Boltzmann equation in r2SCAN+rVV10 predicts that Ba2AuAs [Fm-3m] (temperature: 300) has a mean lattice thermal conductivity in r2SCAN with dispersion forces at 300 K of 1.01 W/(m K), a lattice thermal conductivity in its worst direction at 300 K by the Boltzmann equation in r2SCAN of 1.01 W/(m K), a ratio of the best direction's lattice thermal conductivity to the worst's at 300 K by the Boltzmann equation in r2SCAN of 1.00, a mean width of the phonons, as a share of their frequency, at 300 K by the Boltzmann equation in r2SCAN of 3.79 % and a share of the lattice thermal conductivity that is tunnelling between modes at 300 K by the Boltzmann equation in r2SCAN of 8.42 %.